Simulation summary

Formula & Space group & Functional & Result \\
\hline
cubic HfBiBa$_{2}$O$_{6}$ & Fm$\bar{3}$m & r²SCAN & cell volume (Z = 4) 627.6 Å³; volume per atom 15.69 Å³ \\
MgRh2PdBi2 & Cmmm & r²SCAN & volume of the unit cell 252.0 Å³; number of formula units Z 2 \\
orthorhombic Cu$_{2}$Gd & Imma & r²SCAN & unit-cell volume 215.2 Å³; number of atoms in the cell 12; volume per atom 17.93 Å³ \\
monoclinic In$_{5}$NAs$_{2}$Sb$_{2}$ & Cm & GGA-PBEsol & volume of the unit cell 558.0 Å³; number of atoms in the cell 20 \\
orthorhombic Rb$_{3}$AsO$_{4}$ & Pnma & r²SCAN+rVV10 & cell volume (Z = 4) 637.8 Å³ \\
BaAu2HfS4 & I222 & PET-OMAD-S (machine-learned potential) & unit cell volume 393.9 Å³; number of atoms in the cell 16 \\
monoclinic GaLiCs$_{2}$H$_{4}$F$_{2}$ & C2/m & GGA-PBEsol & cell volume V 316.8 Å³; number of atoms in the cell 20 \\
trigonal VTi$_{4}$Ge$_{3}$ & P$\bar{3}$1m & r²SCAN & cell volume V (16 atoms) 248.5 Å³ \\